## YIrGe (Pnma)
r2SCAN results
lightness (L*): 71
CIELAB a*: -2
CIELAB b* (+ yellow, − blue): 1
CIELAB chroma C*: 3

## Ba2FeCmO6 (Fm-3m)
r²SCAN+U results
lightness (L*): 43
CIELAB a*: 25
CIELAB b* (+ yellow, − blue): 14
CIELAB chroma C*: 29